Calculated properties

According to DFT (r2SCAN), a random alloy of Nb0.75Au0.25 [Im-3m] has an average volume per atom of 18 Å^3/atom.
According to DFT (r2SCAN), Y3Ir2Cu2Si4 [Immm] has a bulk modulus of 138 GPa.
According to r²SCAN+rVV10, cubic Si(100) grown on rhombohedral BaSnF6(10-10) has a work of separation of 0.376 J/m², a d$_{min}$ (film–substrate) of 1.83 angstrom and an interface dipole potential of 1.19 eV.
According to r²SCAN+rVV10, I-42d AgInTe2(110) on R-3m Bi2Te3(0001) has a work of separation of 0.18 J/m² and a d$_{min}$ (film–substrate) of 3.36 angstrom.
According to r²SCAN+rVV10, Fm-3m Al(110) on I41/a SrMoO4(112), fit 4 (remark: this method failed a lab check: work of separation) has a work of separation of 0.751 J/m².
According to DFT (r2SCAN), tetragonal V$_{2}$NiSi [P4$_{2}$/mmc] has a computed band gap of 0.0 eV.
At the DFT (r2SCAN) level, tetragonal NaScSi [P4/nmm] shows a crystal density of 2.03 g cm⁻³, an energy relative to the most stable decomposition products of 268 meV atom⁻¹ and a cohesive energy (E$_{coh}$) of 3.57 eV per atom.
At the DFT (LDA) level, 36H-carborundum (+4.5% uniaxial strain along [0001], other dimensions held) shows a computed band gap of 1.6 eV. Experimentally, unstrained SiC (α, P63mc) has a band gap of 3.03 eV (0 K, indirect).
According to DFT (r2SCAN), hexagonal CaAu$_{6}$Al$_{4}$ [P$\bar{6}$m2] has a σ$_{abs}$/V for a small spherical nanoparticle in water at λ = 400–700 nm of 18 μm²/μm³ and a σ$_{abs}$/V for a small spherical nanoparticle in water at λ = 700–1350 nm of 3.2 μm²/μm³.
According to DFT (r2SCAN), Hf6PtIn2 [P-62m] has an absorptive part ε$_{2}$ of the interband dielectric function averaged from 800 to 2500 nm of 25.
According to DFT-PBEsol, tetragonal ScCuRhSi$_{2}$ [I$\bar{4}$m2] has a mean density of states in a window of roughly ±0.2 eV centred on E$_{F}$ of 0.637 states/eV per atom, a shear modulus (VRH average) of 56.92 GPa, an aggregate Young's modulus Y (VRH) of 151.9 GPa, an elastic stiffness coefficient c$_{11}$ of 198.2 GPa, an elastic stiffness coefficient c$_{12}$ of 102.3 GPa and an elastic stiffness coefficient c$_{13}$ of 138.2 GPa.
At the PET-MAD-S 1.6 (machine-learned potential) level, orthorhombic BaMgAg$_{2}$Ga [Imm2] (remark: doubtful: it relaxed to a cell whose proportions differ from the given one's by over 8%) shows a lowest ω$_{opt}$(Γ) (< 0 if imaginary) of 65.37 cm⁻¹.
At the DFT (r2SCAN) level, monoclinic Yb$_{5}$Pt$_{2}$ [C2/c] shows an electron occupation of the 5d subshell per ytterbium atom of 1.6, an E$_{F}$-referenced center of mass of the occupied Yb 5d partial DOS of -2.33 eV, an electron occupation of the 4f subshell per ytterbium atom of 13.7, an E$_{F}$-referenced center of mass of the occupied Yb 4f partial DOS of -0.32 eV, an electron occupation of the 5d subshell per platinum atom of 9.0 and an E$_{F}$-referenced center of mass of the occupied Pt 5d partial DOS of -3.60 eV.
At the optB88-vdW level, a Ge dopant on a Sn site (site 1 of 2) in monoclinic SrCaSn$_{2}$Te$_{4}$ [P2/m] (1 in 8) (remark: doubtful: it includes the strain energy of another functional's geometry) shows a substitutional energy of 0.6 eV.
At the DFT (r2SCAN) level, Cs2CdZn3F12 [R-3m] shows a computed band gap in the semiconducting spin channel of 5.65 eV.
At the r²SCAN+rVV10 level, rhombohedral HgIn$_{4}$As$_{4}$Se [R3m] (at 300 K) shows a median speed of the phonons responsible for heat conduction along the easiest heat-flow direction of 1.4 km/s and a median lifetime of the phonons responsible for heat conduction along the easiest heat-flow direction of 16 ps.
According to r²SCAN+rVV10, monoclinic LiAlP$_{2}$S$_{6}$ [C2/c] has an effective hole mass along a direction 20° from the a axis of 1.3 mₑ, a hole effective mass at 20° from the normal to the ab plane of 2.5 mₑ and a hole mass along the b-axis of 5.5 mₑ.
At the hybrid DFT (HSE06) level, Cl on O's site in Sr3B6O11F2 [P21] (site 2a at 0.05 0.48 0.45) shows a transition level ε(+1/-1) measured from the VBM of 4.77 eV and a transition level ε(+1/-1) measured down from the CBM of 2.48 eV.
At the r²SCAN+rVV10 level, BiCuTe2 [P2/m] shows a computed E$_{g}$^dir of 0.32 eV and a bandgap calculated with spin–orbit coupling (SOC) of 0.00 eV.
At the r²SCAN+rVV10 level, Y4InTe3 [Cmmm] shows an electron occupation of the 4d subshell per yttrium atom of 2.1, an E$_{F}$-referenced center of mass of the occupied Y 4d partial DOS of -2.86 eV, an electron occupation of the 5s subshell per indium atom of 1.2, an E$_{F}$-referenced center of mass of the occupied In 5s partial DOS of -5.61 eV, an electron occupation of the 5p subshell per indium atom of 2.6 and an E$_{F}$-referenced center of mass of the occupied In 5p partial DOS of -1.31 eV.
At the DFT-PBEsol level, orthorhombic Pt$_{4}$NiAl$_{2}$Ru$_{3}$ [Amm2] (remark: without LO-TO splitting) shows a highest optical phonon frequency at Γ of 338 cm⁻¹.
According to DFT (r2SCAN), rhombohedral Sc$_{2}$ZrZn$_{9}$ [R$\bar{3}$m] has an average Bader charge of Sc of 1.47 e, an average Bader charge of Zr of 1.32 e and an average Bader charge of Zn of -0.47 e.
At the hybrid DFT (HSE06) level, a C dopant on a N site adjacent to a Zn dopant on an Al site in aluminium nitride shows a metastable transition level ε(+2/+1) measured from the VBM of 1.45 eV, a metastable transition level ε(+2/+1) measured down from the CBM of 4.15 eV, a metastable transition level ε(+1/0) measured from the VBM of 0.52 eV and a metastable transition level ε(+1/0) measured down from the CBM of 5.08 eV.
According to r²SCAN+SOC, C13H10BrN5O8 [P1] has a spin splitting of the valence band of 0.00 meV and a CB spin splitting of 0.00 meV.
According to r²SCAN+rVV10, the (10-14) surface of SnGe4Se5 [R3m] has a γ$_{surf}$ of 0.4 J/m².
According to DFT (LDA), the (110) face of tetragonal Ti$_{4}$FeZn [P4/mmm] (4.2 Å film) (remark: doubtful: it includes the strain energy of another functional's geometry) has a γ$_{surf}$ of 2.4 J/m².
At the r²SCAN+U level, triclinic Na$_{3}$CoO$_{3}$ [P$\bar{1}$] shows a vibrational free energy at 50 K of 53 meV atom⁻¹, a vibrational free energy at 100 K of 51 meV atom⁻¹, a vibrational free energy at 200 K of 40 meV atom⁻¹, a vibrational free energy at 298 K of 20 meV atom⁻¹, a vibrational free energy at 600 K of -80 meV atom⁻¹ and a vibrational free energy at 1000 K of -269 meV atom⁻¹.
According to r²SCAN+rVV10, rhombohedral RbNaB$_{2}$Cl$_{8}$ [R$\bar{3}$m] has a Na quadrupolar coupling magnitude of 1.12 MHz, a frequency of the uppermost Na NQR line of 0.560 MHz, a principal component of the electric field gradient at the boron site of -0.189 ×10²¹ V/m², a (V$_{xx}$ − V$_{yy}$)/V$_{zz}$ at the B site of 0.00, a B quadrupolar coupling magnitude of 0.186 MHz and a frequency of the uppermost B NQR line of 0.093 MHz.
According to r²SCAN+rVV10, Sn-Zn-O glass (cation ratio Sn:Zn = 61:39) (remark: a learned potential made the glass) has a high-frequency dielectric constant of 4.32 and an ε$_{static}$ of 15.3.
According to hybrid DFT (HSE06), triclinic niobium oxide trifluoride [P$\bar{1}$] has a computed band gap of 5.5 eV.
At the r²SCAN+rVV10 level, C21H10BrClMnNO4 [P-1] shows a principal component of the electric field gradient at the chlorine site of 34.5 ×10²¹ V/m², a (V$_{xx}$ − V$_{yy}$)/V$_{zz}$ at the Cl site of 0.15, a Cl quadrupolar coupling magnitude of 68.2 MHz and a frequency of the uppermost Cl NQR line of 34.2 MHz.
At the DFT (r2SCAN) level, trigonal Sr$_{2}$CuZnO$_{2}$Se$_{2}$ [P3m1] shows a partial DOS of Sr 4d states at E$_{F}$ per eV and Sr atom of 0.042, a partial DOS of Cu 3d states at E$_{F}$ per eV and Cu atom of 0.96, a partial DOS of Zn 3d states at E$_{F}$ per eV and Zn atom of 0.002, a partial DOS of O 2p states at E$_{F}$ per eV and O atom of 0.24 and a partial DOS of Se 4p states at E$_{F}$ per eV and Se atom of 0.48.